According to r²SCAN+D3(BJ), Pt1 Se6 Sn1 Zr1 in Cm (remark: without LO-TO splitting) has an ω_max(Γ) of 268 1/cm. According to r²SCAN, N5 Zr6 in C2/m (remark: metallic, and in good metals electrons carry most of the heat) has a carrier thermal conductivity at 300 K according to the Wiedemann–Franz law of 17 W/m-K, a B/G of 1.82, a longitudinal sound velocity vL of 7.46 km/s, a shear-wave speed cs of 4.20 km/s, a mean sound velocity vm of 4.67 km/s, a Debye temperature TD of 589 K and an amorphous limit of the lattice thermal conductivity of 1.6 W/m-K. At the r²SCAN with HSE06 band edges level, a vacancy on the potassium sublattice in alpha-KHF2 (remark: further charges may be stable) shows an unpaired-spin count for q = 0 of 1 and an unpaired-spin count for q = -1 of 0.00. At the QSGW level, Te in P3121 (under uniaxial strain of +1% in the [0001] direction) shows a computed band gap of 1.06 eV. Experimentally, unstrained Te (P3121) has a band gap of 0.33 eV (298 K). At the r²SCAN+U level, O2 Sn1 V1 in C2/m shows a magnetization M of 0.00 μB per atom. According to r²SCAN+rVV10, a CrB(010) [Cmcm]/SiGe(110) [F-43m] junction (remark: this method failed a lab check: work of separation) has a work of separation per unit area of 3.91 J m⁻². At the r²SCAN+rVV10 level, Pd1 S2 in C2/m (T/K = 600) shows a phonon frequency below which 50% of the heat is carried for a grain size of 100 nm of 80 1/cm and a phonon frequency below which 90% of the heat is carried for a grain size of 100 nm of 153 1/cm. At the r²SCAN level, MgCdSi2As4 in I-4 shows an average electronic contribution to the dielectric constant of 9.95.